Simulation summary

- monoclinic UGaI₆ (space group C2/m): r²SCAN+rVV10 energy above the convex hull 132 meV/atom, cohesive energy Ec 2.99 eV atom⁻¹, theoretical density 5.41 g/cm3, ΔEf with SOC -0.771 eV atom⁻¹
- monoclinic LiK₂AsO₄ (space group C2/m): DFT (r2SCAN) energy above the convex hull 0.0 meV/atom, cohesive energy Ec 4.15 eV atom⁻¹, theoretical density 3.11 g/cm3
- orthorhombic MnCuNa₂F₈ (space group Cmmm): r²SCAN+U energy above the convex hull 35 meV/atom, theoretical density 3.46 g/cm3
- orthorhombic Rh₃Fr₂S₄ (space group Fmmm): r²SCAN+rVV10 energy above the convex hull 0.0 meV/atom, theoretical density 6.24 g/cm3, ΔEf with SOC -0.822 eV atom⁻¹